| Crystal | Space group | System | Functional | Remark | Result |
|---|---|---|---|---|---|
| HNiOCl | Cm, no. 8 | antimony dopant on a nickel site, substituted fraction x = 1/9 | DFT-HSE06 | doubtful: it includes the strain energy of another functional's geometry | ΔE$_{sub}$ 3.6 eV |
| K$_2$SrNpF$_8$ | Pmmm, no. 47 | - | r2SCAN+U | - | local magnetic moment on Np 2.61 μ_B |
| NaMnSb | P4/nmm, no. 129 | - | DFT-r2SCAN | - | magnitude of the spin contribution to the manganese magnetic moment in the presence of SOC 4.16 μ_B |
| AgCuRe$_2$O$_8$ | C2/m, no. 12 | - | r2SCAN+rVV10 | - | energy offset between the first and second valence bands 0.59 eV |
| Sn4Te3Se | P2/c | - | r2SCAN+rVV10 | - | mean Bader charge on tin atoms 0.74 e; mean Bader charge on tellurium atoms -0.69 e; mean Bader charge on selenium atoms -0.89 e |
| BaFeSi4O10 | P4/ncc | - | DFT-HSE06 | - | computed bandgap 4.2 eV |
| Na$_3$In$_2$(PO$_4$)$_3$ | C2/c, no. 15 | - | DFT-r2SCAN | - | bulk modulus B 89 GPa |
| stillwellite-type lanthanum borogermanate | P3$_1$, no. 144 | antisite germanium on the lanthanum sublattice | r2SCAN with HSE06 band edges | - | zero-phonon transition energy for electron capture by the q = +1 defect 3.87 eV; relaxation energy for electron capture in charge state +1 1.71 eV; average phonon energy for electron capture in charge state +1 56 meV; lower bound on the Huang–Rhys factor S for electron capture in charge state +1 30.5; peak photon energy emitted if electron capture by the +1 charge state is radiative 2.15 eV |
| LiCrF$_4$ | P2$_1$/c, no. 14 | - | r2SCAN+U | - | distance to the convex hull 6 meV/atom; ρ$_{calc}$ 3.54 g cm⁻³ |
| Tb$_3$Si$_2$O$_6$Cl$_5$ | C2/m, no. 12 | - | DFT-r2SCAN | has imaginary modes; without LO-TO splitting | highest Γ-point phonon frequency 1132 1/cm |
| CoSnGe | Pc | - | DFT-r2SCAN | - | largest atomic magnetic moment 1.04 μ_B; magnetization 0.00 T; magnitude of the spin polarization at the Fermi level 3 %; energetic preference for ferromagnetism over the lowest-lying alternative ordering -20 meV per magnetic atom |
| Sc$_3$WRe$_5$ | P6$_3$/mcm, no. 193 | - | DFT-r2SCAN | - | E$_{form}$ -0.3 eV atom⁻¹ |
| Mg$_2$ZnTe$_3$ | Cc, no. 9 | holmium dopant on a zinc site | DFT-HSE06 | 4f levels left out | (-1/+1) charge transition level above the VBM 2.41 eV; (-1/+1) charge transition level below the CBM 0.52 eV |
| Na2NpCl6 | P42/mnm | - | r2SCAN+rVV10 | - | distance to the convex hull 0.0 meV/atom; cohesion energy 3.86 eV atom⁻¹; ρ$_{calc}$ 3.32 g cm⁻³; ΔH$_f$ (incl. SOC) -2.188 eV atom⁻¹ |
| MnCo2ZnN | P4/mmm | - | DFT-r2SCAN | - | C11 349 GPa; C12 120 GPa; C13 78.1 GPa; C33 355 GPa; C44 63.7 GPa; C66 75.0 GPa |
| Na$_2$HgO$_2$ | I4/mmm, no. 139 | native mercury interstitial, growth conditions most conducive to defect formation | r2SCAN with HSE06 band edges | further charges may be stable | formation energy for E$_F$ in the middle of the band gap 2.74 eV |
| Na4SnS4 | P-421c | electrons | HSE06 + spin-orbit coupling | - | absolute Seebeck coefficient S(T = 300 K) at doping level N = 1e+18 cm⁻³ -351 μV K⁻¹; absolute Seebeck coefficient S(T = 300 K) at doping level N = 1e+19 cm⁻³ -167 μV K⁻¹; absolute Seebeck coefficient S(T = 300 K) at doping level N = 1e+20 cm⁻³ -48 μV K⁻¹ |
| FeIr$_3$(001) surface | I4/mmm, no. 139 | FeIr termination above 2 Ir | DFT-r2SCAN | - | work function Φ 5.3 eV |
| Ga$_4$NPSb$_2$ | R3m, no. 160 | - | PET-MAD-S 1.6 (machine-learned potential) | without LO-TO splitting | highest Γ-point phonon frequency 594 1/cm |
| Al$_2$GeTe | I$\bar{4}$2d, no. 122 | 600 K | r2SCAN+rVV10 | - | median mean free path of heat carriers 160 nm; median group velocity v$_g$ of the heat carriers 2.5 km s⁻¹; median heat-carrier lifetime 62 ps |
| ScAlO3 | P63mc | - | DFT-HSE06 | - | computed bandgap 5.8 eV |
| K2Tb2ZrS6 | C2/m | - | r2SCAN+rVV10 | - | CBM effective mass 0.75 m0 |
| Ba0.1Ca0.9WO4 | I41/a | random alloy | DFT-HSE06 | - | energy gap E$_g$ from the VBM to the CB valley at k ≈ (0.4, 0.37, 1) 5.96 eV; E$_c$(k) − E$_{VBM}$ at zone-boundary k = (0, 0, 1) 5.98 eV; energy gap E$_g$ from the VBM to the CB valley at k ≈ (0.3, 0.06, 1) 6.06 eV |
| scandium carbodiimide | R$\bar{3}$c, no. 167 | - | DFT-r2SCAN | - | average vibrational frequency of the scandium atoms 260 1/cm; average vibrational frequency of the carbon atoms 868 1/cm; average vibrational frequency of the nitrogen atoms 589 1/cm |
| Ba$_2$HgSbP | P2$_1$/m, no. 11 | - | r2SCAN+rVV10 shifted to the HSE06 gap | - | computed offset of the absorption onset above the band gap 0.36 eV; lowest photon energy with direct absorption coefficient α$_{dir}$ ≥ 10 μm⁻¹ 1.66 eV; α$_{direct}$ at λ = 589 nm 31 per μm; ideal PCE at 0.5 μm absorber thickness (direct transitions only) 18.3 % |
| HfAl$_3$C$_3$Si | R3m, no. 160 | - | MACE-MPA-0 (machine-learned potential) | - | lowest zone-centre optic mode frequency (negative when imaginary) -72.68 1/cm |
| Cs$_2$Sn$_2$Sb$_2$Te | C2/m, no. 12 | - | r2SCAN+rVV10 | - | imaginary part of the dielectric constant due to interband transitions at 0.5 eV 7.9; imaginary part of the dielectric constant due to interband transitions at 0.75 eV 6.2; imaginary part of the dielectric constant due to interband transitions at 1 eV 7.9; imaginary part of the dielectric constant due to interband transitions at 1.25 eV 8.0; imaginary part of the dielectric constant due to interband transitions at 1.5 eV 9.0; imaginary part of the dielectric constant due to interband transitions at 2 eV 5.0 |
| Ca4Y4Mn2Fe2GaZr3O24 | Cc | - | DFT-r2SCAN | - | elastic shear modulus 88 GPa; E 226 GPa |
| film of Na(110) on Rh$_2$O$_3$(001) | - | - | r2SCAN+rVV10 with HSE06 band edges | this method failed a lab check: a barrier's change between two metals on one substrate | barrier height Φ$_{Bn}$ 0.865 eV; barrier height Φ$_{Bp}$ 1.70 eV |
| CdBAsO$_5$ | P3$_1$21, no. 152 | - | MACE-MPA-0 (machine-learned potential) | - | C$_{11}$ 145.5 GPa; C$_{12}$ 95.44 GPa; C$_{13}$ 59.10 GPa; C$_{33}$ 192.6 GPa; C$_{44}$ -23.34 GPa |
| Ni$_2$Cu$_3$Zn$_4$ | C2/m, no. 12 | - | DFT-r2SCAN | - | CIE 1976 lightness 80; colour parameter a* 4; CIELAB b* 6; C*$_{ab}$ 7 |
| Sc$_4$SeS$_3$ | P6$_3$/mmc, no. 194 | - | DFT-r2SCAN | - | wavelength of the reflectance dip 390 nm; reflectivity at the dip wavelength 10 % |